Calculated properties

* C2/c BiO2(100) on P-4m2 InGaP2(112) [zincblende (110)]: r2SCAN+rVV10 work of separation 1.14 J/m², shortest distance across 1.57 Å, interface dipole -0.71 eV
* calcite-type VBO3 (R-3c): Boltzmann equation in the hybrid HSE06 (remark: without scattering by spins) ratio of the best direction's lattice thermal conductivity to the worst's at 300 K by the Boltzmann equation in HSE06 1.07, lattice thermal conductivity in its worst direction at 300 K by the Boltzmann equation in HSE06 32.17 W/(m K), mean lattice thermal conductivity at 300 K by the Boltzmann equation in HSE06 33.76 W/(m K), mean lattice thermal conductivity in HSE06 at 300 K in grains of 50 nm 17.0 W/(m K)
* Ca2OSb2Sc2 (I4/mmm): r2SCAN meta-GGA mean Bader charge (Ca) 1.39 e, mean Bader charge (Sc) 1.46 e, mean Bader charge (Sb) -2.08 e, mean Bader charge (O) -1.53 e
* Na3TaSe2Po2 (Fmm2): PET-MAD-S 1.6 (machine-learned potential) shear modulus (Hill average) 8.42 GPa, Young's modulus (Hill average) 22.06 GPa, Poisson's ratio (Hill average) 0.310, longitudinal speed of sound in a polycrystal 2.325 km/s, transverse speed of sound in a polycrystal 1.221 km/s, elastic Debye temperature 130.3 K
* MgY3N (Pm-3m), -3% biaxial strain in the (001) plane: rMGGAC (remark: doubtful: the average over energy may be far from the value at the Fermi level itself, and can even change the other way) density of states within about 0.2 eV of the Fermi level 0.735 states/eV per atom
* Mg3V2O8 (R-3m), interstitial O, in the growth that favours it most: r2SCAN with HSE06 band edges formation energy with Fermi level in mid gap 3.44 eV
* disilver hydrogen phosphate (P3112): r2SCAN meta-GGA nearest neighbours (H–O) 1.19 Å, nearest neighbours (P–O) 1.54 Å, nearest neighbours (Ag–O) 2.22 Å
* TiRuNi2Ge2 (P4mm): HSE06 hybrid DFT density of states within about 0.2 eV of the Fermi level 0.495 states/eV per atom, elastic constant C11 203.1 GPa, elastic constant C12 213.0 GPa, elastic constant C13 153.3 GPa, elastic constant C33 275.4 GPa, elastic constant C44 -124.7 GPa